9R-barium manganite (R3̄m); PBE (remark: not the ground state); total magnetic moment per formula unit: 3.0 μB
Rb₄In₂O₃ (rubidium indium oxide) (C2/m); optB86b-vdW; net magnetic moment: 0.00 μB per formula unit